Simulation summary

formula & functional & interface energy [J/m2] \\
\hline
HfN/GaSb (110) Schottky contact & DFT-r2SCAN & 1.13 \\
NbNi3/Ge (100) Schottky contact & DFT-r2SCAN & 0.89 \\
Tm on BAs(001) & DFT-r2SCAN & -1.34 \\
Mo on Si(001) & DFT-r2SCAN & 0.949 \\
TaNi3/InAs (100) Schottky contact & DFT-r2SCAN & 0.87 \\
TiSi2 on Ga2AsSb(110) & DFT-r2SCAN & 1.36 \\
Li/ZnS (110) Schottky contact & DFT-r2SCAN & -3.45 \\
LaSi on Si(001), with segregated H & DFT-r2SCAN & 0.52 \\
BeAu/Si (111) Schottky contact & DFT-r2SCAN & 0.67 \\
WGe2 on GaN(0001) & DFT-r2SCAN & 1.66 \\
Ir on β-Ga2O3(100) & DFT-r2SCAN & 3.12 \\
YPt3 on SiGe(001) & DFT-r2SCAN & -0.33 \\
Au5Sn on ZnO(10-10) & DFT-r2SCAN & 0.46 \\
ScAu/4H-SiC (000-1) Schottky contact & DFT-r2SCAN & 1.38 \\
NbAl3/ZnSe (110) Schottky contact & DFT-r2SCAN & 0.95 \\
PdCu/Si (110) Schottky contact & DFT-r2SCAN & -1.17 \\